With r2SCAN+rVV10, we obtain for a phosphorene/HfS₂ van der Waals heterostructure a binding energy of 16.4 meV/Å², a spacing of 3.41 Å and an interface dipole of -0.0827 eV.
With SevenNet-l3i5 (machine-learned potential), we obtain for CsRbSnF6 [P312] (remark: without LO-TO splitting) a top optical phonon of 497 cm⁻¹.
With GFN1-xTB (tight binding), we obtain for HfIn3N4 [Pm-3m] a lowest optical phonon at the zone centre (negative if imaginary) of -195.9 cm⁻¹.
With r2SCAN meta-GGA, we obtain for Pd₄AuSe₈ [F4̄3m] an interband ε2 (3 eV) of 14 and an interband ε2 (5 eV) of 3.9.